Computed values

Calculations on Ti2SeS in Imma with PET-OMat-S (machine-learned potential) yield a conventional cell volume of 290.8 Å³ and a number of formula units Z of 4.

Calculations on Hf3Fe in Cmcm with DFT-r2SCAN yield a volume of the unit cell of 304.7 Å³, a number of atoms in the cell of 16 and a volume per atom of 19.05 Å³.

Calculations on KMgSbBr5Cl in P1 with DFT-PBEsol yield a volume of the conventional unit cell (Z = 1) of 300.0 Å³.

Calculations on Ba2FeNbO6 in P4/mmm with MACE-MPA-0 (machine-learned potential) yield a conventional cell volume of 139.8 Å³ and a number of atoms in the cell of 10.

With DFT-PBEsol, we obtain for Be4CdSnS6 in P2/m a unit cell volume (Z = 1) of 179.6 Å³ and a volume per atom of 14.97 Å³.

With DFT-HSE06, we obtain for Sn5PbSi4Ge2 in P1 a unit cell volume of 333.9 Å³ and a number of formula units Z of 1.

Calculations on CrRu5 in P-62m with DFT-PBEsol yield a volume of the conventional unit cell of 77.99 Å³ and a number of atoms in the cell of 6.

With DFT-r2SCAN, we obtain for BiTaO5 in Cc a unit-cell volume (28 atoms) of 356.7 Å³.